First-principles data

AsIn2O8W (Cmmm, no. 65)
functional: MS1
conventional cell volume (Z = 2): 287.9 Å³
volume per atom: 11.99 Å³

Co4Cu2Ni (R3m, no. 160)
functional: PBEsol
conventional cell volume (hexagonal axes, Z = 3): 223.9 Å³

HfTi2N3 (P-3m1)
functional: SCAN
conventional cell volume (Z = 1): 60.88 Å³
volume per atom: 10.15 Å³

Ba2O6SnZr (Fm-3m, no. 225)
functional: PBE
conventional cell volume: 591.0 Å³
number of formula units Z: 4
volume per atom: 14.77 Å³

Dy3Sb2Se (Immm, no. 71)
functional: r2SCAN+rVV10
conventional cell volume (Z = 2): 326.9 Å³

GdAgGe (P-62m)
functional: r2SCAN
conventional cell volume (Z = 3): 189.9 Å³

BaS4SiSr (Pnma, no. 62)
functional: HSE06
conventional cell volume: 702.2 Å³
number of formula units Z: 4

β-NaFeO2-type MgN2Sn
functional: HSE06
conventional cell volume (Z = 4): 221.3 Å³
volume per atom: 13.83 Å³